Calculated properties

## Ag5Ti2B2 (P-3m1, No. 164), spin-orbit: if heavy
phonons alone in r2SCAN, at 300 K results
ρ_ph(300 K) from r2SCAN with any SOC correction: 11.12 μΩ cm
conduction-electron mean free path at 300 K calculated with r2SCAN plus any correction for spin-orbit interaction: 16.6 nm

## Mo7N6 (R-3m, No. 166), spin-orbit: if heavy
phonons alone in r2SCAN, at 300 K results
ρ_ph(300 K) from r2SCAN with any SOC correction: 36.77 μΩ cm
conduction-electron mean free path at 300 K calculated with r2SCAN plus any correction for spin-orbit interaction: 2.7 nm

## Mg4RhCu (P4/mcc), spin-orbit: if heavy
phonons alone in r2SCAN, at 300 K results
ρ_ph(300 K) from r2SCAN with any SOC correction: 13.81 μΩ cm
conduction-electron mean free path at 300 K calculated with r2SCAN plus any correction for spin-orbit interaction: 14.4 nm

## PdRhW (Imm2, No. 44), spin-orbit: if heavy
the Boltzmann equation for a metal (on r2SCAN's electron-phonon coupling, with PBEsol's spin-orbit correction) results
ρ_ph(300 K) from r2SCAN with any SOC correction: 13.17 μΩ cm
r2SCAN electron-phonon resistivity at 300 K in the lowest-resistivity direction, including any SOC correction: 8.65 μΩ cm
resistivity along the most resistive direction divided by that along the least resistive (r²SCAN, any spin-orbit correction included): 2.98
conduction-electron mean free path at 300 K calculated with r2SCAN plus any correction for spin-orbit interaction: 7.5 nm
Drude momentum relaxation time of electrons at 300 K in r2SCAN, with any spin-orbit coupling correction included: 9.6 fs
300 K nanowire resistivity for a square cross section 8 nm on a side: 13.4 μΩ cm